Calculated properties

| Crystal | Symmetry | Method | Remark | Result |
|---|---|---|---|---|
| LaHf2Zn9 | R-3m | DFT (r2SCAN) | - | cell volume V (hexagonal axes, 36 atoms) 606.2 Å³ |
| lithium iodide | Fm-3m | DFT (PBEsol) | - | volume of the conventional unit cell (8 atoms) 205.7 Å³; volume per atom 25.71 Å³ |
| InGaAsSb | P3m1 | DFT (PBEsol) | - | conventional cell volume (4 atoms) 113.6 Å³ |
| TaRe2 | P-3m1 | DFT (PBEsol) | - | volume of the unit cell (3 atoms) 46.43 Å³; volume per atom 15.48 Å³ |
| KZn4P2As | P4/mmm | PBEsol+SOC | - | cell volume V (Z = 1) 161.3 Å³ |
| orthorhombic gadolinium manganite | - | r²SCAN+U | - | volume of the conventional unit cell (Z = 4) 233.2 Å³ |
| 4H-germanium | - | DFT (PBE) | - | cell volume 190.7 Å³; number of atoms in the cell 8 |
| Nb7Mo | P4/mmm | DFT (r2SCAN) | - | cell volume V 141.3 Å³; number of formula units Z 1; volume per atom 17.66 Å³ |
| SrZn(OH)4·H2O | P-1 | r²SCAN+rVV10 | - | volume of the unit cell 251.7 Å³; number of atoms in the cell 26; volume per atom 9.680 Å³ |
| Cs2MgGe3Se8 | P2_12_12_1 | DFT (r2SCAN) | - | unit cell volume 1831 Å³; number of formula units Z 4 |
| MgCoFe4O8 | R3m | r²SCAN+U | - | unit cell volume (hexagonal axes, Z = 3) 446.9 Å³ |
| Ag8Ni | I4/mmm | hybrid DFT (HSE06) | - | volume of the conventional unit cell 303.5 Å³; number of atoms in the cell 18; volume per atom 16.86 Å³ |
| LiGaZrCl6 | P-31c | r²SCAN+rVV10 | - | unit cell volume (18 atoms) 458.8 Å³ |
| Na4Hg3F13 | P-1 | DFT (r2SCAN) | - | unit cell volume (Z = 1) 295.4 Å³ |
| rutile manganese(II) fluoride | P4_2/mnm | OFR2 | - | cell volume (Z = 2) 76.80 Å³ |
| Rb5RhTeO2 | P4/mmm | DFT (PBEsol) | - | conventional cell volume (Z = 1) 296.9 Å³; volume per atom 32.99 Å³ |
| V2O(PO4) | I4_1/amd | DFT (r2SCAN) | - | volume of the unit cell 359.0 Å³; number of formula units Z 4 |
| NaCuSnS3 | P2_1/m | DFT (r2SCAN) | - | volume of the conventional unit cell 257.6 Å³; number of atoms in the cell 12 |
| Sc3InN4 | Cmmm | DFT (PBE) | - | unit cell volume 190.2 Å³; number of formula units Z 2 |
| ZrPtSe4 | C2/m | r²SCAN+rVV10 | - | unit-cell volume (12 atoms) 287.7 Å³ |
| Ba2Ag2ZnO2Te2 | I4/mmm | DFT (PBEsol) | - | cell volume V (Z = 2) 382.9 Å³ |
| TaMo2SnSe4S4 | P3m1 | DFT (LDA) | - | unit cell volume 233.6 Å³; number of atoms in the cell 12 |
| TiAl3-type VPt3 | - | PET-OMat (a learned potential that was trained on PBE), at its own relaxed structure and not DFT's | - | unit cell volume (8 atoms) 119.4 Å³; volume per atom 14.93 Å³ |
| Cd4LaY | F-43m | DFT (r2SCAN) | - | conventional cell volume 599.9 Å³; number of atoms in the cell 24 |
| TbNiZn | P-62m | DFT (r2SCAN) | - | unit cell volume (Z = 3) 158.0 Å³ |
| Pd9AuSn2 | P4/mmm | DFT (r2SCAN) | - | volume of the conventional unit cell 190.4 Å³; number of atoms in the cell 12 |
| TlY2BiO7 | P2_1/c | DFT (r2SCAN) | - | cell volume V (44 atoms) 616.9 Å³ |
| YScInN3 | Pmmn | PET-OMat-S (machine-learned potential) | - | volume of the unit cell (12 atoms) 157.4 Å³ |
| Pt4S5Se3 | Pm | r²SCAN+D3(BJ)-ATM+SOC | - | volume of the conventional unit cell 241.2 Å³; number of atoms in the cell 12 |
| SrBiO3 | P2_1/c | r²SCAN+rVV10 | - | volume of the unit cell (20 atoms) 306.4 Å³ |
| LiTiNO | Pmmn | DFT (PBEsol) | - | unit cell volume (Z = 2) 71.76 Å³; volume per atom 8.970 Å³ |
| WMoS2Se2 | P3m1 | GFN1-xTB (tight binding) | doubtful: it relaxed to a cell whose proportions differ from the given one's by over 8% | unit cell volume (6 atoms) 108.6 Å³; volume per atom 18.11 Å³ |